DFT results

When trigonal KInB2F8 (P-3, trigonal) is calculated with r²SCAN, the hole mass (in the ab plane) is 4.1 m_e. We ran r2SCAN+rVV10 on triclinic CuAgBr6 (P-1, triclinic) and found that its hole mass (at 4° from b) is 0.48 m_e, its hole mass (at 4° from the normal to the bc plane) is 4.0 m_e and its hole mass (at 28° from [011]) is 49 m_e. We ran r2SCAN+U on monoclinic MnZnGe2O6 (C2/c, monoclinic) and found that its hole mass (along c) is 4.2 m_e. When monoclinic NbFeLi4O6 (C2, monoclinic) is calculated with r2SCAN+U, the hole mass (along b) is 4.0 m_e, the hole mass (at 11° from [101]) is 4.0 m_e and the hole mass (at 11° from [10−1]) is 6.4 m_e. When RbSH (P21/m) is calculated with r2SCAN+rVV10, the hole mass (along b) is 1.5 m_e, the hole mass (at 2° from the normal to the bc plane) is 2.0 m_e and the hole mass (at 2° from c) is 2.9 m_e. When defect chalcopyrite CdIn2Se4 (I-4) is calculated with r2SCAN+rVV10, the hole mass (in the ab plane) is 0.75 m_e and the hole mass (along c) is 0.83 m_e. We ran r²SCAN on tetragonal NbRb2O3F (I4mm, tetragonal) and found that its hole mass (in the ab plane) is 1.1 m_e. When tetragonal MoTiNiO6 (P42nm, tetragonal) is calculated with r2SCAN+U, the hole mass (in the ab plane) is 2.1 m_e and the hole mass (along c) is 2.8 m_e.